crystal & space group & system & functional & result \\
\hline
LaRh2PtB & P4/mmm & - & GGA-PBEsol & mean density of states in a window of roughly ±0.2 eV centred on E$_{F}$ 0.190 states/eV per atom; VRH shear modulus G 57.94 GPa; VRH-averaged elastic modulus E 157.5 GPa; elastic stiffness c11 286.6 GPa; elastic stiffness c12 146.8 GPa; elastic stiffness c13 119.5 GPa \\
yttrium titanium oxide YTiO & No. 129 & - & TM & mean density of states in a window of roughly ±0.2 eV centred on E$_{F}$ 0.921 states/eV per atom \\
Zr$_{2}$TiSe$_{3}$Te$_{3}$ & No. 156 & at 1.5 GPa & rev-vdW-DF2 & mean density of states in a window of roughly ±0.2 eV centred on E$_{F}$ 0.334 states/eV per atom \\
intermetallic Ta$_{3}$Mo$_{3}$Pt$_{2}$ & No. 155 & - & r²SCAN & mean density of states in a window of roughly ±0.2 eV centred on E$_{F}$ 0.940 states/eV per atom \\
TiSiGe & No. 38 & +1.5% biaxial strain in the (010) plane & MGGAC & mean density of states in a window of roughly ±0.2 eV centred on E$_{F}$ 0.240 states/eV per atom \\
platinum germanide PtGe$_{2}$ & No. 58 & +1% biaxial strain in the (001) plane & GGA-PBEsol & mean density of states in a window of roughly ±0.2 eV centred on E$_{F}$ 0.370 states/eV per atom; energy relative to the unstrained structure 2.982 meV per atom; mean in-plane normal stress in the tension-positive convention 2.753 GPa \\
Ba2RhPd & R3m & +0.75% uniaxial strain along [1-100] & optB88-vdW & mean density of states in a window of roughly ±0.2 eV centred on E$_{F}$ 0.654 states/eV per atom; average Fermi velocity 2.682 10⁵ m/s \\
intermetallic Ti$_{4}$NbCo$_{5}$ & No. 123 & - & MS-B86bl & mean density of states in a window of roughly ±0.2 eV centred on E$_{F}$ 0.715 states/eV per atom; spin polarization around the Fermi energy 33.74 %; largest atomic spin magnetic moment 1.183 μ_B \\
intermetallic NbMo$_{2}$Cu & No. 123 & - & SOGGA & mean density of states in a window of roughly ±0.2 eV centred on E$_{F}$ 0.708 states/eV per atom; average Fermi velocity 5.455 10⁵ m/s \\
Fe2In3 & P-3m1 & +2% biaxial strain in the (0001) plane & WC & mean density of states in a window of roughly ±0.2 eV centred on E$_{F}$ 0.429 states/eV per atom; spin polarization around the Fermi energy -41.50 %; largest atomic spin magnetic moment 2.380 μ_B; energy relative to the unstrained structure 9.369 meV per atom; mean in-plane normal stress in the tension-positive convention 3.949 GPa \\
hexagonal YSi$_{2}$ & - & -2% uniaxial strain along [0001] & r²SCAN & mean density of states in a window of roughly ±0.2 eV centred on E$_{F}$ 0.556 states/eV per atom; average Fermi velocity 7.357 10⁵ m/s; energy relative to the unstrained structure 3.047 meV per atom; uniaxial stress σ (positive in tension) -2.412 GPa \\
Sc3GaO & Pm-3m & on the lattice of Sc3FeO & r²SCAN & mean density of states in a window of roughly ±0.2 eV centred on E$_{F}$ 0.603 states/eV per atom \\